Computed values

crystal & symmetry & theory & real part of the relative permittivity at 633 nm & absorptive part ε2 of the complex permittivity for 633 nm light \\
\hline
SnTbGe & Cmcm, #63 & r2SCAN meta-GGA & -1.7 & 18 \\
Al4Cu15Si & P4/mmm, #123 & r2SCAN meta-GGA & -9.9 & 5.6 \\
Mg2Ni2Ga3 & C2/m & r2SCAN meta-GGA & -1.3 & 21 \\
BePt4Th2Si3 & P-4m2, #115 & r2SCAN meta-GGA & 0.83 & 13 \\
RhAu2In2Bi2 & C2/m & r2SCAN meta-GGA & -4.5 & 25 \\
V2SrAs2 & I4/mmm, #139 & r2SCAN meta-GGA & 3.6 & 11 \\
AcCd5 & P6/mmm & r2SCAN meta-GGA & -6.0 & 30 \\
ordered Hf2In0.5Al0.5 & C2/m, #12 & r2SCAN meta-GGA & 0.96 & 22 \\